DFT results

r2SCAN predicts that Cr3N2 in I4/mmm has a Re εr at 633 nm wavelength of 8.9 and an imaginary part of the relative permittivity at 633 nm of 18.
r2SCAN gives Hf3Pt12Zn in No. 123 a Re εr at 633 nm wavelength of 19 and an imaginary part of the relative permittivity at 633 nm of 43.
r2SCAN+rVV10 gives BaIn6Bi4 in P-6m2 a Re εr at 633 nm wavelength of -6.7 and an imaginary part of the relative permittivity at 633 nm of 38.
r2SCAN gives VMo4Si3 in No. 140 a Re εr at 633 nm wavelength of 0.63 and an imaginary part of the relative permittivity at 633 nm of 25.